First-principles data

With PBEsol, we obtain for monoclinic Na2Li2TaO4 [C2/m] a density of states within about 0.2 eV of the Fermi level of 0.223 states/eV per atom.